DFT results

Ag1 Mn4 Nb6 Pd1 in I4/mmm, tetragonal by MS0 → volume of the conventional unit cell 363.4 Å³, number of atoms in the cell 24
Cu1 Ti2 Zr1 in P4/mmm, tetragonal by r²SCAN → volume of the conventional unit cell 68.72 Å³, number of atoms in the cell 4
In4AlP5 in I-4m2 by r²SCAN → volume of the unit cell 492.2 Å³, number of formula units Z 2, volume per atom 24.61 Å³
C2 Hf1 Ta1 in P4/mmm, tetragonal by r²SCAN → unit cell volume 46.88 Å³, number of formula units Z 1
Cu2 Ni1 Sn2 in P-6m2, hexagonal by r²SCAN → cell volume 81.05 Å³, number of atoms in the cell 5
Ge1 Ni1 Se1 in P2₁3, cubic by r²SCAN → unit-cell volume (12 atoms) 195.4 Å³
VFe in Pm-3m by SCAN (remark: doubtful) → volume of the conventional unit cell 25.28 Å³, number of atoms in the cell 2
Br12 Cs4 Zr3 in R-3m, rhombohedral by r²SCAN+rVV10 → unit cell volume (hexagonal axes) 1920 Å³, number of atoms in the cell 57